Computed values

At the r2SCAN level, CNNbV [C2/m, no. 12] (at 12 GPa) shows a density of states within about 0.2 eV of the Fermi level of 0.350 states/eV per atom.

At the r2SCAN level, Ba5Sr4Mg intermetallic [P4/mmm, no. 123] shows a density of states within about 0.2 eV of the Fermi level of 1.283 states/eV per atom.